Computed values

HSE06 hybrid DFT predicts that PbRb₂Se₄Zn₂ (C2/m, #12) has a calculated minimum vertical gap between the valence and conduction bands of 2.24 eV, a bandgap calculated with spin–orbit coupling (SOC) of 1.82 eV and a calculated minimum vertical band gap in the presence of SOC of 2.02 eV.
r2SCAN+rVV10 and r2SCAN predicts that AlNaTe₂ (I4/mcm, #140) has a position of the strongest infrared absorption band of 287 cm⁻¹, an intensity of the strongest IR band of 492 km/mol, a sum of IR intensities of 1146 km/mol and a max. polar LO freq. of 334 cm⁻¹.
HSE06 hybrid DFT predicts that rhombohedral LaGaO3 (R-3c) (at 1.5 GPa) has a relative volume variation of -0.802 %.
DFT (PBEsol) predicts that the (100) surface of In₂Ir₂Sr (P4/nmm, #129) (6.7 Å film) has an electronic density of states near the Fermi level (within about 0.2 eV) of 0.608 states/eV per atom.
HSE06 hybrid DFT predicts that PbRuTeO6 (P312) (-1% biaxial strain in the (0001) plane) has a largest single-site spin moment (m_max) of 1.308 μB, a strain energy per atom of 2.646 meV atom⁻¹ and an average in-plane stress (tensile positive) of -2.992 GPa.
r2SCAN meta-GGA predicts that Ga₂Mg₃Pd₃ (Cmcm, #63) has an electron occupation of the 4d subshell per palladium atom of 9.5, a Pd 4d-band center vs. E_F (occupied states) of -3.46 eV, an electron occupation of the 4s subshell per gallium atom of 1.4, a Ga 4s-band center vs. E_F (occupied states) of -6.59 eV, an electron occupation of the 4p subshell per gallium atom of 2.7 and a Ga 4p-band center vs. E_F (occupied states) of -3.15 eV.
r2SCAN with HSE06 band edges predicts that a hafnium self-interstitial (Hfᵢ) in barium hexafluorohafnate (Cmme, #67) (remark: further charges may be stable) has a ZPL position for hole capture by a center of charge +3 of 5.62 eV, a reorganisation energy λ for hole capture by a centre of charge +3 of 1.82 eV, a mean energy of the phonons coupled to hole capture by a centre of charge +3 of 49 meV, a lower bound on the HR factor for hole capture at charge +3 of 37.1, a classical activation energy for non-radiative capture of a hole by the defect with charge +3 of 1.98 eV and an emission peak energy for radiative hole capture in charge state +3 of 3.80 eV.
r2SCAN meta-GGA predicts that Ti2PdZn3 (Cmmm) has a titanium 3d density of states at the Fermi energy per eV per titanium atom of 0.83, a palladium 4d density of states at the Fermi energy per eV per palladium atom of 0.18 and a zinc 3d density of states at the Fermi energy per eV per zinc atom of 0.011.
r2SCAN+rVV10 shifted to the HSE06 gap predicts that AlCrS₃ (Cmc2₁, #36) has a long-wavelength limit of the optical refractive index n_∞ of 2.56, an electronic dielectric constant of 6.58, a real refractive index (589 nm) of 2.81, a Δn (long-wavelength limit) of 0.133, a birefringence at 589 nm of 0.171 and a threshold energy for direct absorption of 1 per micrometer of 2.46 eV.
PET-OMat-S (machine-learned potential) gives La2S2Te (Immm) an E_f of -1.99 eV atom⁻¹.
r2SCAN meta-GGA predicts that amorphous W52Ni37Al11 (remark: a learned potential made the glass; some cells are partly ordered) has a mass density of 14.4 g cm⁻³.
r2SCAN meta-GGA gives Co₅GaMn₆ (Cmmm, #65) a magnetization of 2.15 T and a spin polarization of the density of states at the Fermi level of 48 %.
HSE06 hybrid DFT gives the magnesium-yttrium pair (MgHf–YHf) in ordered Hf₀.₅Zr₀.₅O₂ (Pc, #7) (an ordered alloy) (remark: the host may rearrange around Mg_Hf–Y_Hf(+1); Mg_Hf–Y_Hf can rearrange into a lower defect; the host may rearrange around Mg_Hf(+1); a lower state of Mg_Hf(+1) may be missing; the host may rearrange around Y_Hf(+1)) an E_b for Fermi level at the host's own trapped hole's level (positive if bound) of 0.95 eV.
r2SCAN meta-GGA predicts that AlMg₁₄Zn (Amm2, #38) has a Bader volume averaged over Mg sites of 14.0 Å³, a Bader volume averaged over Zn sites of 45.7 Å³ and a Bader volume averaged over Al sites of 50.5 Å³.
HSE06 hybrid DFT predicts that Ba₂FeO₆Sc (Fm3̄m, #225) has a max abs(m) in Fe atomic spheres of 2.74 μB.
HSE06 hybrid DFT predicts that MoRu3Al2 (P4/mmm) (on the lattice of MoRu3Si2) has an electronic density of states near the Fermi level (within about 0.2 eV) of 0.438 states/eV per atom.
r2SCAN + SOC predicts that BaP₄Pd₂ (I4/mmm, #139) (remark: The undoped crystal's own electrons and holes change the coefficient by 10 μV/K or more up to 10²¹ per cm³ at 300 K, up to 10²¹ at 600 K and up to 10²¹ at 900 K, and the second set's often at heavier doping and lower temperature too. Those values hang on the overlap, and on giving electrons and holes the same relaxation time. r2SCAN can close a real gap. HSE06 gives these bands no gap) has an intrinsic charge-carrier density (n_i, 300 K) of 9.7e+20 cm⁻³, an intrinsic charge-carrier density (n_i, 600 K) of 1e+21 cm⁻³ and an intrinsic charge-carrier density (n_i, 900 K) of 1.2e+21 cm⁻³.
r2SCAN with HSE06 band edges predicts that P on N's site in Ba2NH (R-3m) has a no. of unpaired electrons for defect charge +3 of 1, a no. of unpaired electrons for defect charge +2 of 0.00 and a no. of unpaired electrons for defect charge 0 of 0.00.
r2SCAN+rVV10 predicts that C20H24Cl2N8Ru (I4) has an effective mass of electrons in the (001) plane of 4.3 m₀ and a m_e*[001] of 27 m₀.
r2SCAN+rVV10 gives Cl₄RbSc (Pbcn, #60) a hole effective mass along the a axis of 3.0 m₀ and a m*_h,∥c of 7.0 m₀.
HSE06 hybrid DFT gives Al₅InN₄P₂ (P3m1, #156) (on the lattice of GaAl5N4P2) an electronic density of states near the Fermi level (within about 0.4 eV) of 0.084 states/eV per atom.
HSE06 hybrid DFT gives the (011) surface of Ba6Mg7F26 (Immm) (ending in 2 F (out of BaF2) over 2 Mg, from the bulk band edges) a VBM depth below vacuum of 9.69 eV.
r2SCAN meta-GGA predicts that Hf2Zr3TiN6 (C2/m) has a visible light transmittance of a 10 nm film of 62 %, a bandwidth of hyperbolic dispersion of 0.00 eV and an average interband ε₂ between 800 and 2500 nm of 15.
HSE06 hybrid DFT predicts that CdN₆ (C2, #5) has a calculated E_gap of 3.49 eV.
r2SCAN meta-GGA gives Ba2Au (Pbca) a formation energy relative to the convex hull of 8 meV atom⁻¹, an atomisation energy per atom of 3.05 eV atom⁻¹, a ρ of 5.89 g cm⁻³ and a formation energy with SOC of -0.555 eV atom⁻¹.
r2SCAN meta-GGA gives LaPPd₂Si (I4mm, #107) an absorptive part of the interband relative permittivity at 0.5 eV of 17, an absorptive part of the interband relative permittivity at 0.75 eV of 22, an absorptive part of the interband relative permittivity at 1 eV of 19, an absorptive part of the interband relative permittivity at 1.25 eV of 16, an absorptive part of the interband relative permittivity at 1.5 eV of 14 and an absorptive part of the interband relative permittivity at 2 eV of 13.
r2SCAN meta-GGA gives Ni₂PtTa₂ (P4/mbm, #127) an average interband ε₂ between 800 and 2500 nm of 25.
r2SCAN meta-GGA predicts that HfNNb (P4/nmm, #129) has a bandwidth of hyperbolic dispersion of 0.00 eV and an average interband ε₂ between 800 and 2500 nm of 42.
r2SCAN meta-GGA predicts that Pd₃TiZr₂ (Cmmm, #65) has a density of states at the Fermi level of 0.70 per eV per atom.
r2SCAN+rVV10 gives ZrGeSeS3 (Cmc21) (at 600 K) a median v_g of heat-carrying phonons along the direction of lowest κ of 1.3 km s⁻¹ and a median relaxation time of heat-carrying phonons along the lowest-κ direction of 30 ps.
r2SCAN+rVV10 predicts that As₃La₈PdTe₄ (R3̄m, #166) has a tellurium 5p density of states at the Fermi energy per eV per tellurium atom of 0.055.
r2SCAN meta-GGA predicts that Au₅Sr (P6/mmm, #191) has a centroid of the Sr-projected phonon DOS of 89 cm⁻¹ and a centroid of the Au-projected phonon DOS of 84 cm⁻¹.